Computed values

Crystal & Symmetry & Theory & Result \\
\hline
Au$_3$Y & Pmmn & DFT (r2SCAN) & conventional cell volume (8 atoms) 158.7 Å³; volume per atom 19.84 Å³ \\
Na2Cu2ZrS4 & C2/m & DFT (r2SCAN) & unit cell volume (18 atoms) 331.9 Å³ \\
CeMgGa & P-62m & DFT (r2SCAN) & unit cell volume (Z = 3) 222.8 Å³; volume per atom 24.76 Å³ \\
Pt$_3$IrSi$_4$ & Pm & PET-OMat-S (machine-learned potential) & unit cell volume (Z = 1) 120.5 Å³; volume per atom 15.06 Å³ \\
Co$_4$Mg$_4$CaSr$_2$BaGe$_8$ & I4/mmm & DFT-PBEsol & volume of the conventional unit cell 798.0 Å³; number of formula units Z 2; volume per atom 19.95 Å³ \\
UMnO$_4$ & Imma & r²SCAN+U & conventional cell volume (24 atoms) 313.4 Å³; volume per atom 13.06 Å³ \\
calomel (HgCl) & - & r²SCAN+D4 & unit cell volume (8 atoms) 219.6 Å³ \\
HgCa$_2$H$_6$ & I4/mmm & DFT (r2SCAN) & unit cell volume (18 atoms) 204.8 Å³ \\
CuRhLa & P$\bar{6}$m2 & DFT (r2SCAN) & cell volume V (3 atoms) 62.88 Å³ \\
CaAuSb & Amm2 & DFT (LDA) & conventional cell volume (6 atoms) 146.8 Å³ \\
Heusler HfPd2Sn & Fm-3m & HISS & unit-cell volume 280.2 Å³; number of atoms in the cell 16; volume per atom 17.51 Å³ \\
Al$_4$BAs$_4$Sb & R3m & DFT (r2SCAN) & unit cell volume (hexagonal axes) 671.4 Å³; number of formula units Z 3 \\